DFT results

Task: estimate the DFT (r2SCAN) result for SrCrO4 [I41/a].
Answer: highest polar longitudinal frequency 993 cm-1

Task: estimate the DFT (LDA) result for a neutral O vacancy (site 2 of 2) in Mg2YBiO6 [R3] (40-atom cell, from the pure elements) (remark: doubtful: it includes the strain energy of another functional's geometry).
Answer: defect formation energy 3.26 eV

Task: estimate the DFT (r2SCAN) result for CsThS2F [P21/m].
Answer: volume 31.8 Å³/atom

Q: What does DFT (r2SCAN) give for AlB₂P₂As [I4̄m2, no. 119] (under biaxial strain of +2% in the (001) plane)?
A: The lattice constant a is 3.520 Å, the lattice constant c is 15.04 Å, the density is 3.305 g/cm³, the mean distance to the nearest neighbour is 2.113 Å, the shortest distance from Al to its first shell of neighbours is 2.315 Å and the longest distance from Al to its first shell of neighbours is 2.315 Å.

Task: estimate the DFT (r2SCAN) result for a neutral O vacancy in Ba4W3TeO16 [P-4].
Answer: change of the net moment by a vacancy 0.00 μB

Task: estimate the DFT (r2SCAN) result for Mg₂Co₃MnS₈ [R3̄m, no. 166].
Answer: mean Bader charge (Mg) 1.66 e, mean Bader charge (Co) 0.86 e, mean Bader charge (Mn) 1.34 e and mean Bader charge (S) -0.91 e

Q: What does DFT (r2SCAN) give for ordered Zr₀.₅Ti₀.₅Pd₇ [P4/mmm, no. 123]?
A: The mean Bader basin volume (Zr) is 11.9 Å³, the mean Bader basin volume (Ti) is 9.5 Å³ and the mean Bader basin volume (Pd) is 15.8 Å³.

Q: What does r2SCAN+rVV10 give for Na3Cl [P4/mmm]?
A: The interband ε2 (3 eV) is 0.91 and the interband ε2 (5 eV) is 0.11.

Task: estimate the DFT (r2SCAN) result for BaMg3Sn2 [C2/m].
Answer: rms displacement at 298 K (Ba, a) 0.124 Å, rms displacement at 298 K (Ba, b) 0.110 Å, rms displacement at 298 K (Ba, c) 0.125 Å, rms displacement at 298 K (Mg, a) 0.117 Å, rms displacement at 298 K (Mg, b) 0.120 Å and rms displacement at 298 K (Mg, c) 0.120 Å

Task: estimate the r2SCAN and r2SCAN+rVV10 result for Al₃Te₃I [Pnma, no. 62].
Answer: highest polar longitudinal frequency 413 cm-1

Q: What does DFT (r2SCAN) give for YMgPt [P-62m] (remark: metallic, and in good metals electrons carry most of the heat)?
A: The bulk over shear modulus is 3.47, the longitudinal sound speed is 3.96 km/s, the transverse sound speed is 1.81 km/s, the mean sound speed is 2.04 km/s, the Debye temperature is 219 K and the minimum lattice thermal conductivity is 0.55 W/(m K).

Task: estimate the r2SCAN+rVV10 result for half-Heusler NbRuSb.
Answer: lattice thermal conductivity in its best direction at 300 K by the Boltzmann equation in r2SCAN 24.44 W/(m K) and rise in the lattice thermal conductivity in r2SCAN with dispersion forces at 300 K with one isotope of each element 3.6 %